At the HSE06 fit to orders level, lithium chromium oxide (Li2CrO3) (C2/c) (transition: Néel) shows a molecular-field Néel point (HSE06 fit to ordered spin states) of 78 K, a Weiss temperature θ from exchange constants fitted to HSE06 spin-configuration energies of 65 K, a spin-wave bandwidth (HSE06, total-energy mapping) of 39 meV and a spin-wave velocity (HSE06, total-energy mapping) of 2.2 km s⁻¹.
According to HSE06 fit to orders, copper iron oxide (CuFe2O4) (Imma) (transition: Néel) has a molecular-field Néel point (HSE06 fit to ordered spin states) of 872 K and a Weiss temperature θ from exchange constants fitted to HSE06 spin-configuration energies of -865 K.